Q: What does r2SCAN give for tetragonal Ca4SbAsO in I4mm?
A: The vibrational entropy S_vib at T = 50 K is 21.7 J/(mol K), the vibrational entropy S_vib at T = 100 K is 74.9 J/(mol K), the vibrational entropy S_vib at T = 200 K is 164.5 J/(mol K), the vibrational entropy S_vib at T = 298 K is 226.8 J/(mol K), the vibrational entropy S_vib at T = 600 K is 343.7 J/(mol K) and the vibrational entropy S_vib at T = 1000 K is 431.9 J/(mol K).

Task: estimate the r2SCAN result for tetragonal CuPd3Sr2As4 in P-4m2.
Answer: hull distance 16 meV atom⁻¹, cohesive energy 3.90 eV/atom, density of states at the Fermi energy 0.37 per eV per atom, γ_band 8.7 mJ/(mol K²) and density ρ 7.22 g/cm^3

Task: estimate the r2SCAN result for tetragonal W8Nb in I4/mmm.
Answer: hull distance 4 meV atom⁻¹, cohesive energy 7.83 eV/atom, density of states at the Fermi energy 0.35 per eV per atom, γ_band 7.38 mJ/(mol K²), density ρ 17.91 g/cm^3 and heat of formation with spin-orbit effects included -0.025 eV/atom

Task: estimate the r2SCAN result for hexagonal Hg2Nd in P6/mmm (remark: 4f levels left out).
Answer: hull distance 0.0 meV atom⁻¹, density of states at the Fermi energy 0.67 per eV per atom, γ_band 4.74 mJ/(mol K²), density ρ 11.92 g/cm^3 and heat of formation with spin-orbit effects included -0.569 eV/atom

Task: estimate the r²SCAN+rVV10 result for Ge2TeSe in Pmc21.
Answer: vibrational entropy S_vib at T = 50 K 28.0 J/(mol K), vibrational entropy S_vib at T = 100 K 73.6 J/(mol K), vibrational entropy S_vib at T = 200 K 134.8 J/(mol K), vibrational entropy S_vib at T = 298 K 172.8 J/(mol K), vibrational entropy S_vib at T = 600 K 241.6 J/(mol K) and vibrational entropy S_vib at T = 1000 K 292.4 J/(mol K)

Task: estimate the r2SCAN result for monoclinic SnAlLa3 in C2/m.
Answer: hull distance 78 meV atom⁻¹, cohesive energy 4.28 eV/atom, density of states at the Fermi energy 0.55 per eV per atom, γ_band 6.55 mJ/(mol K²), density ρ 5.65 g/cm^3 and heat of formation with spin-orbit effects included -0.558 eV/atom

Q: What does r²SCAN+rVV10 give for trigonal Zn2Cu2Ba3As4 in P-3m1?
A: The hull distance is 21 meV atom⁻¹, the cohesive energy is 3.64 eV/atom, the density of states at the Fermi energy is 0.03 per eV per atom, the γ_band is 0.7 mJ/(mol K²) and the density ρ is 6.03 g/cm^3.

Task: estimate the PBEsol+DMFT result for orthorhombic VHf3Si2 in Cmmm.
Answer: Sommerfeld coefficient γ 11.268 mJ/(mol K²)

Task: estimate the r2SCAN result for orthorhombic Ru3MgB4 in Cmcm.
Answer: hull distance 17 meV atom⁻¹, cohesive energy 6.01 eV/atom, density of states at the Fermi energy 0.37 per eV per atom, γ_band 7.04 mJ/(mol K²) and density ρ 7.47 g/cm^3

Q: What does PBEsol+DMFT give for tetragonal Co8Fe in I4/mmm (uniaxially strained by -0.8% along [100])?
A: The Sommerfeld coefficient γ is 102.87 mJ/(mol K²).

Q: What does PBEsol+DMFT give for tetragonal Co4Nb2VHf5 in I4/mmm?
A: The Sommerfeld coefficient γ is 52.25 mJ/(mol K²).

Task: estimate the r2SCAN result for orthorhombic Pd4MoV in Pmmm.
Answer: hull distance 10 meV atom⁻¹, cohesive energy 4.65 eV/atom, density of states at the Fermi energy 0.64 per eV per atom, γ_band 9.06 mJ/(mol K²) and density ρ 10.85 g/cm^3

Q: What does r2SCAN give for Ca12Zn6Sn in Im-3?
A: The hull distance is 22 meV atom⁻¹, the cohesive energy is 2.21 eV/atom, the density of states at the Fermi energy is 0.51 per eV per atom, the γ_band is 22.8 mJ/(mol K²), the density ρ is 2.90 g/cm^3 and the heat of formation with spin-orbit effects included is -0.260 eV/atom.

Task: estimate the PBEsol+DMFT result for TaRuPd4 in F-43m (on the lattice of TaRuNi4).
Answer: Sommerfeld coefficient γ 19.878 mJ/(mol K²)

Task: estimate the PBEsol+DMFT result for hexagonal AlCr2B in P63/mmc (uniaxially strained by -1.6% along [11-20]).
Answer: Sommerfeld coefficient γ 13.780 mJ/(mol K²)

Q: What does r2SCAN give for tetragonal ordered FeRh2In0.5Al0.5 in P4/mmm?
A: The hull distance is 7 meV atom⁻¹, the cohesive energy is 5.18 eV/atom, the density of states at the Fermi energy is 0.41 per eV per atom, the γ_band is 3.92 mJ/(mol K²) and the density ρ is 9.77 g/cm^3.

Q: What does r2SCAN give for orthorhombic RhFe5Hf6 in Immm?
A: The hull distance is 46 meV atom⁻¹, the cohesive energy is 5.85 eV/atom, the density of states at the Fermi energy is 0.41 per eV per atom, the γ_band is 11.6 mJ/(mol K²), the density ρ is 12.72 g/cm^3 and the heat of formation with spin-orbit effects included is -0.285 eV/atom.

Q: What does r2SCAN give for trigonal Ga2YGe2 in P-3m1?
A: The hull distance is 52 meV atom⁻¹, the cohesive energy is 3.92 eV/atom, the density of states at the Fermi energy is 0.25 per eV per atom, the γ_band is 2.90 mJ/(mol K²) and the density ρ is 5.90 g/cm^3.

Q: What does PBEsol+DMFT give for tetragonal Ni5GeAs in P4/mmm?
A: The Sommerfeld coefficient γ is 13.811 mJ/(mol K²).

Q: What does r2SCAN give for orthorhombic zirconium disilicide (ZrSi2) in Pnma?
A: The vibrational entropy S_vib at T = 50 K is 2.4 J/(mol K), the vibrational entropy S_vib at T = 100 K is 14.7 J/(mol K), the vibrational entropy S_vib at T = 200 K is 45.3 J/(mol K), the vibrational entropy S_vib at T = 298 K is 69.9 J/(mol K), the vibrational entropy S_vib at T = 600 K is 118.5 J/(mol K) and the vibrational entropy S_vib at T = 1000 K is 156.0 J/(mol K).

Q: What does r²SCAN, harmonic, at constant volume give for monoclinic Sr2Ge2Si in C2/m?
A: The constant-volume heat capacity at 298 K (r2SCAN, harmonic approximation) is 118.0 J/(mol K).

Q: What does r2SCAN give for triclinic V3CrSe6 in P-1?
A: The vibrational entropy S_vib at T = 50 K is 33 J/(mol K), the vibrational entropy S_vib at T = 100 K is 114 J/(mol K), the vibrational entropy S_vib at T = 200 K is 248 J/(mol K), the vibrational entropy S_vib at T = 298 K is 340 J/(mol K), the vibrational entropy S_vib at T = 600 K is 509 J/(mol K) and the vibrational entropy S_vib at T = 1000 K is 635 J/(mol K).

Task: estimate the r2SCAN result for tetragonal Rh4ScCa2As3 in P-4m2.
Answer: hull distance 39 meV atom⁻¹, cohesive energy 4.82 eV/atom, density of states at the Fermi energy 0.44 per eV per atom, γ_band 10.3 mJ/(mol K²) and density ρ 6.99 g/cm^3

Q: What does r2SCAN give for tetragonal Sn3GaSc2 in I41/amd?
A: The hull distance is 34 meV atom⁻¹, the cohesive energy is 3.92 eV/atom, the density of states at the Fermi energy is 0.44 per eV per atom, the γ_band is 6.18 mJ/(mol K²), the density ρ is 6.47 g/cm^3 and the heat of formation with spin-orbit effects included is -0.476 eV/atom.